First-principles data

| Formula | Symmetry | Theory | Frohlich coupling (hole) | Frohlich coupling (electron) |
|---|---|---|---|---|
| tetragonal BaO2 | I4/mmm | r²SCAN | 7.5 | 3.2 |
| CuGaSiSe4 | I-4 | r²SCAN | 0.58 | 0.33 |
| Ba2ZnO3 | C2/c | r²SCAN | 6.8 | 2.1 |